{"compound": "rhombohedral Mg3HgTeSe3", "space_group": "R3m", "method": "PBEsol", "average electron effective mass [m_e]": 0.13}
{"compound": "monoclinic CoZnGe2O6", "space_group": "P21/c", "method": "r2SCAN+U", "average electron effective mass [m_e]": 0.34}
{"compound": "monoclinic ordered GaSe0.5S0.5", "space_group": "P2/m", "system": "uniaxial strain ε = +1% along [010]", "method": "PBEsol", "average electron effective mass [m_e]": 0.35}
{"compound": "C7H14Cl2N4O2Zn", "space_group": "P-1", "method": "r2SCAN+rVV10", "average electron effective mass [m_e]": 11.00}
{"compound": "monoclinic TaAg7S6", "space_group": "Cm", "method": "r2SCAN", "average electron effective mass [m_e]": 0.31}
{"compound": "monoclinic Be2LiNa3F8", "space_group": "P21/c", "method": "r2SCAN", "average electron effective mass [m_e]": 0.63}
{"compound": "YBi2TaO7", "space_group": "Imma", "method": "r2SCAN", "average electron effective mass [m_e]": 0.83}
{"compound": "monoclinic Ga2ScCl5", "space_group": "C2/c", "method": "r2SCAN+rVV10", "average electron effective mass [m_e]": 1.80}
{"compound": "triclinic FeLi2TeO6", "space_group": "P1", "method": "r2SCAN+U", "average electron effective mass [m_e]": 3.80}
{"compound": "rhombohedral C5N4", "space_group": "R3c", "system": "+2% isotropic strain within the (11-20) plane", "method": "PBEsol+D3(BJ)", "remark": "doubtful", "average electron effective mass [m_e]": 2.84}
{"compound": "ZnInGaTe4", "space_group": "I-4", "method": "r2SCAN+rVV10", "average electron effective mass [m_e]": 0.32}
{"compound": "C15H10Cl2N4O2", "space_group": "P-1", "method": "r2SCAN+rVV10", "average electron effective mass [m_e]": 5.90}